Computed values

With GGA-PBEsol, we obtain for NaSbF6 (Fm-3m) a unit-cell volume of 588.9 Å³ and a number of atoms in the cell of 32. With GGA-PBEsol, we obtain for Ag4CuAu3Sb4 (I-42m) a unit-cell volume of 481.5 Å³, a number of atoms in the cell of 24 and a volume per atom of 20.06 Å³. With MACE-MPA-0 (machine-learned potential), we obtain for LiZrCoSi (P4/nmm) a unit-cell volume of 111.5 Å³, a number of formula units Z of 2 and a volume per atom of 13.94 Å³. Calculations on Co2TaAl (Fm-3m) with r2SCAN meta-GGA yield a unit-cell volume (16 atoms) of 207.5 Å³. Calculations on KBa2InBr6 (R3) with HSE06 hybrid DFT yield a unit-cell volume (hexagonal axes, 30 atoms) of 1305 Å³. Calculations on NbMo (Cmmm) with r2SCAN meta-GGA yield a unit-cell volume (Z = 2) of 66.68 Å³. Calculations on BaAgO2 (P4/mmm) with MACE-MPA-0 (machine-learned potential) yield a unit-cell volume (4 atoms) of 70.32 Å³. With GGA-PBEsol, we obtain for HfTaNbC3 (Imm2) a unit-cell volume of 136.1 Å³ and a number of formula units Z of 2.